Computed values

r2SCAN meta-GGA gives Fe2Co3 in I4/mmm, No. 139 a vibrational free energy (50 K) of 43 meV/atom, a vibrational free energy (100 K) of 41 meV/atom, a vibrational free energy (200 K) of 30 meV/atom, a vibrational free energy (298 K) of 10 meV/atom, a vibrational free energy (600 K) of -96 meV/atom and a vibrational free energy (1000 K) of -293 meV/atom.